With r2SCAN, we obtain for the chromium copper antimonide Cr<sub>2</sub>Cu<sub>3</sub>Sb<sub>4</sub> (P6<sub>3</sub>/mmc) a states at the Fermi level per eV per atom of its element (Cr 3d) of 0.72, a states at the Fermi level per eV per atom of its element (Cu 3d) of 0.093, a states at the Fermi level per eV per atom of its element (Sb 5s) of 0.055 and a states at the Fermi level per eV per atom of its element (Sb 5p) of 0.35.
With r²SCAN+rVV10, we obtain for K3ZrSe3 (C2/m) an energy of formation of -1.4 eV/atom.
With r2SCAN, we obtain for BO<sub>4</sub>V (I-4) an electronic permittivity by r2SCAN of 3.43.
With r2SCAN, we obtain for the palladium tin germanide PdSnGe (F-43m) a wavelength (dip in reflectance) of 610 nm and a reflectance (dip in reflectance) of 61 %.
Calculations on α-Mg<sub>2</sub>O<sub>7</sub>P<sub>2</sub> (P2<sub>1</sub>/c) with r2SCAN yield a bulk modulus of 119 GPa.
Calculations on a nanosheet of GeTe (P3m1) (1L nanosheet) with rVV10 yield a cleavage energy of 0.4 J/m2.
With HSE06, we obtain for the (Zr<sub>Ga</sub> + Be<sub>Ga</sub>) complex in β-Ga<sub>2</sub>O<sub>3</sub> (remark: shallow levels aren't counted) a highest stable charge of 1 e and a lowest stable charge of 0 e.
With r2SCAN, we obtain for ScS2 (C2/m) a lattice constant a of 8.569 Å, a lattice constant b of 3.969 Å, a lattice constant c of 6.970 Å, a density of 3.069 g/cm³, a mean distance to the nearest neighbour of 2.396 Å and a mean distance from Sc to its 7 nearest neighbours of 2.659 Å.
With r²SCAN+rVV10, we obtain for intermetallic SrPd<sub>2</sub>Bi<sub>2</sub> (C2/m) a resistivity times mean free path along worst axis of 19.4 ×10⁻¹⁶ Ω m².
Calculations on ScCuAs2 (P4/nmm, #129) with r2SCAN yield a states at the Fermi level per eV per atom of its element (Sc 3d) of 0.20, a states at the Fermi level per eV per atom of its element (Cu 3d) of 0.087, a states at the Fermi level per eV per atom of its element (As 4s) of 0.024 and a states at the Fermi level per eV per atom of its element (As 4p) of 0.22.
With r²SCAN+rVV10, we obtain for Fm-3m TiN(100) on I-42d MgGeAs2(001) a shortest distance across of 2.29 Å and an interface dipole of -2.49 eV.
Calculations on NiGeO3 (R-3) (at 300 K) with r²SCAN+U yield a cubic forces at classical thermal displacements percent of harmonic of 13, a four phonon percent of heat carrying phonons scattering of 3 and a tunnelling percent of conductivity of 2.
With r²SCAN+rVV10, we obtain for C<sub>2</sub>HfO<sub>5</sub> (P1) a net moment of 0.0 μB/atom.
Calculations on the (001) intermetallic Y<sub>3</sub>Ag<sub>2</sub>Zn<sub>9</sub> surface (Immm) (outermost layer 2 Zn, subsurface 2 Zn and Y) with r2SCAN yield a work function of 4.6 eV.
With N12, we obtain for pyrite-type N<sub>2</sub>Si (-2% [111] uniaxial strain) a lowest optical phonon at the zone centre (negative if imaginary) of 416.2 cm⁻¹, a mean electronic relative permittivity of 5.366, a long-wavelength refractive index (mean over directions) of 2.316 and a birefringence (extraordinary less ordinary index) of -0.029.
With r²SCAN with HSE06's shift, we obtain for melt-quenched amorphous Ge<sub>0.32</sub>Te<sub>0.1</sub>Se<sub>0.3</sub>S<sub>0.28</sub> (remark: a learned potential made the glass) a refractive index at 1550 nm of 2.435.
Calculations on intermetallic Pd<sub>3</sub>Pt<sub>3</sub>Cu<sub>2</sub> (Pmmm) with r2SCAN yield an elastic constant (C44) of 85.2 GPa, an elastic constant (C55) of 100 GPa and an elastic constant (C66) of 76.6 GPa.
With r²SCAN+rVV10 shifted to the HSE06 gap, we obtain for the barium aluminum sulfide BaAl<sub>2</sub>S<sub>4</sub> (Cccm) a refractive index at 589 nm (along a) of 2.13, a refractive index at 589 nm (along b) of 2.09 and a refractive index at 589 nm (along c) of 2.10.
With r2SCAN, we obtain for the barium titanium oxide Ba<sub>3</sub>Ti<sub>2</sub>O<sub>6</sub> (I4/mmm) a bulk modulus of 106 GPa.
Calculations on CHf<sub>3</sub>N<sub>3</sub>Ti (Pm-3m) with PBEsol+DMFT yield a largest lasting moment of a d shell in the paramagnet of 0.222 μB, a largest instantaneous moment of a d shell of 1.472 μB and a mass enhancement of the quasiparticles of 1.185.
With diffusion Monte Carlo on cohesion (with LDA's fixed nodes), we obtain for AsCsF<sub>6</sub> (R-3) a cohesive energy by diffusion Monte Carlo of 3.83 eV per atom.
With r2SCAN, we obtain for the vanadium nickel silicide V<sub>3</sub>Ni<sub>4</sub>Si<sub>4</sub> (Immm) a states at the Fermi level of 0.38 per eV per atom.
Calculations on CsO<sub>8</sub>S<sub>2</sub>Tc (P-3) with r2SCAN yield a quadrupole coupling size (Tc) of 62.4 MHz, a highest NQR line (Tc) of 10.4 MHz, a field gradient Vzz (S) of -3.02 ×10²¹ V/m², a field gradient's asymmetry (S) of 0.35, a quadrupole coupling size (S) of 5.06 MHz and a highest NQR line (S) of 2.58 MHz.
With r²SCAN+U+rVV10, we obtain for MnC2O4·3H2O (Pcca, #54) a Neel temperature of 3.5 K, a mean field temperature of 20 K and a Curie Weiss temperature of -19 K.
With r2SCAN, we obtain for intermetallic Nb<sub>12</sub>AuAl<sub>3</sub> (Pmmm) a volume of 18 Å³/atom.
With r²SCAN with HSE06 band edges, we obtain for V<sub>Zn</sub> in magnesium zinc oxide MgZnO<sub>2</sub> (P3m1) (in the growth environment that most promotes this defect) (remark: further charges may be stable) a formation energy with Fermi level in mid gap of 3.63 eV.
Calculations on Ti<sub>i</sub> in rubidium titanium bromide RbTi<sub>2</sub>Br<sub>9</sub> (P2/c) with r²SCAN+rVV10 with HSE06 band edges (remark: further charges may be stable) yield a zero phonon line (hole capture at charge +1) of 1.47 eV, a relaxation energy (hole capture at charge +1) of 0.18 eV, a mean phonon energy (hole capture at charge +1) of 26 meV, a lower bound on the Huang Rhys factor (hole capture at charge +1) of 6.7, a classical barrier to nonradiative capture (hole capture at charge +1) of 2.36 eV and an emission peak if radiative (hole capture at charge +1) of 1.29 eV.
With HSE06, we obtain for Rb2ZnO2 (I4/mmm) a calculated smallest direct gap of 3.391 eV.
Calculations on intermetallic Li<sub>3</sub>La<sub>2</sub>Ni<sub>2</sub> (Cmmm) with r²SCAN with the coupling to phonons yield a Sommerfeld coefficient γ in r2SCAN, with any correction for spin-orbit coupling of 16.41 mJ/(mol K²).
Calculations on intermetallic Pr<sub>6</sub>Fe<sub>13</sub>Hg (I4/mcm) with r2SCAN yield a mean Bader basin volume (Pr) of 25.8 Å³, a mean Bader basin volume (Fe) of 15.1 Å³ and a mean Bader basin volume (Hg) of 39.5 Å³.
Calculations on intermetallic Mo<sub>2</sub>CoPt (Pmmm) with r2SCAN yield an absorption of a small sphere in water (400 to 700 nm) of 8.5 μm²/μm³ and an absorption of a small sphere in water (700 to 1350 nm) of 2.8 μm²/μm³.
With r²SCAN+rVV10, we obtain for the tin bismuth phosphide Sn<sub>4</sub>Bi<sub>2</sub>P (R-3m) a reflectance (450 nm) of 84 %, a reflectance (550 nm) of 85 %, a reflectance (633 nm) of 85 % and a reflectance (650 nm) of 85 %.